DFT results

[r2SCAN+rVV10] TmAgPo2 (P-3m1): unit-cell volume (Z = 1) = 119.2 Å³, volume per atom = 29.81 Å³
[PBE] NaCl-type LaAs: unit-cell volume = 237.5 Å³, number of formula units Z = 4
[HSE06] PdCu2 (C2/m): unit-cell volume = 156.7 Å³, number of formula units Z = 4
[r2SCAN] KBa4Sb3O12 (Im-3m): unit-cell volume = 600.8 Å³, number of atoms in the cell = 40